DFT results

## pyrite-type platinum diphosphide
r2SCAN results
ΔE(VB1–VB2): 0.51 eV

## C$_6$H$_9$Cl$_3$O$_3$ [P2$_1$, #4]
r2SCAN+rVV10 results
ΔE(VB1–VB2): 0.00 eV

## HfMgBa$_2$S$_5$ [Cmc2$_1$, #36]
r2SCAN+rVV10 results
ΔE(VB1–VB2): 0.02 eV

## PbCaSe$_2$ [P4/mmm, #123]
r2SCAN+rVV10 results
ΔE(VB1–VB2): 1.47 eV